Calculated properties

PtTe2F (C2/m) by r2SCAN+rVV10 => layer exfoliation energy 30.4 meV Å⁻², layer exfoliation energy (ΔE_exf) 108 meV per atom, single-layer ionisation potential 5.88 eV
InAl4PAs4 (R3m, no. 160), +1.5% [0001] uniaxial strain by HSE => theoretical band gap 1.44 eV
Mg3Zn3S5Se (P3m1, no. 156) by PET-OMAD-S (machine-learned potential) => G_VRH 21.85 GPa, polycrystalline Young's modulus (Hill) 58.69 GPa, elastic tensor component C11 95.02 GPa, elastic tensor component C12 50.04 GPa, elastic tensor component C13 40.75 GPa, elastic tensor component C33 107.3 GPa
WO3 (Pm) by r²SCAN => electron effective mass me* along the b direction 2.8 m_0, conduction-band effective mass at 2° from [101] 3.7 m_0, effective mass of electrons in the [10−1] direction 39 m_0 [lab value: WO3 (P21/c): electron mass 0.9 m_e (298 K, approximate value)]
ordered Zr0.8Ti0.2Rh (P4/mmm, no. 123) by r²SCAN => cell volume per atom 17.0 Å^3/atom
Pb4SSe2Te (F222) by mBJ (remark: doubtful) => absorption index k at 589 nm 1.287
GdSeF (P4/nmm, no. 129) by r²SCAN => Gd 5d electron count per atom (filled states) 1.4, Gd 5d-band center vs. VBM (occupied states) -3.37 eV, Gd 4f electron count per atom (filled states) 7.1, Gd 4f-band center vs. VBM (occupied states) -4.86 eV, Se 4p electron count per atom (filled states) 4.6, Se 4p-band center vs. VBM (occupied states) -1.89 eV
Ba4SrSn5O15 (P4/mmm, no. 123) by r2SCAN + SOC => Seebeck coefficient S of the undoped material at 900 K -774 μV K⁻¹
CaMg2AsP (P3m1, no. 156) by r²SCAN => √⟨u²⟩ per Cartesian component for Ca at 0 K 0.053 Å, √⟨u²⟩ per Cartesian component for Mg at 0 K 0.057 Å, √⟨u²⟩ per Cartesian component for As at 0 K 0.041 Å, √⟨u²⟩ per Cartesian component for P at 0 K 0.051 Å
Sr5Ir3O12 (P-62m, no. 189) by r²SCAN => current spin polarization -30 %
YPtAu (I4mm, no. 107) by r²SCAN => Y 4d projected DOS at the Fermi level (states/eV per Y atom) 0.62, Pt 5d projected DOS at the Fermi level (states/eV per Pt atom) 0.13, Au 5d projected DOS at the Fermi level (states/eV per Au atom) 0.027
Ga4BiAs3 (Amm2, no. 38), T = 300 K by r2SCAN+rVV10 => median free path ℓ of the phonons that carry heat 70 nm, median phonon group velocity (heat-carrying modes) 2.0 km/s, thermal-conductivity-weighted median phonon lifetime 43 ps
Lu3AlO6 (Cmc21, no. 36) by r²SCAN => elastic modulus c44 68.8 GPa, elastic modulus c55 61.4 GPa, elastic modulus c66 56.7 GPa
Nb3W (Immm, no. 71) by PET-OMat-S (machine-learned potential) => G_VRH 29.61 GPa, polycrystalline Young's modulus (Hill) 84.54 GPa, Poisson's ratio (Hill) 0.427, polycrystalline longitudinal elastic wave velocity vl 4.636 km/s, shear sound speed (polycrystalline) 1.651 km/s, Debye temperature from elastic constants 214.4 K
La2Pd4AuGa3 (P-4m2) by r²SCAN => La 5d projected DOS at the Fermi level (states/eV per La atom) 0.77, La 4f projected DOS at the Fermi level (states/eV per La atom) 0.10, Pd 4d projected DOS at the Fermi level (states/eV per Pd atom) 0.32, Au 5d projected DOS at the Fermi level (states/eV per Au atom) 0.083, Ga 4s projected DOS at the Fermi level (states/eV per Ga atom) 0.068, Ga 4p projected DOS at the Fermi level (states/eV per Ga atom) 0.64
BaSrAs3 (Cmmm, no. 65) by r2SCAN+rVV10 => Vzz(Sr) 4.04 ×10²¹ V/m², electric field gradient asymmetry η at the strontium nucleus 0.62, unsigned quadrupole coupling constant (QCC) of Sr 29.8 MHz, frequency of the uppermost Sr NQR line 4.81 MHz